Calculated properties

Formula; Theory; Remark; Static εzz of the film (z along the normal)
BaF2(111) deposited on α-W(111); r2SCAN+rVV10; this method missed its lab check; 7.41
MgF2(110) deposited on TiAl(001); r2SCAN+rVV10; this method missed its lab check; 5.39